Computed values

r²SCAN run on IrCo11 (space group P-62m, no. 189) finished: net moment = 1.65 μB per atom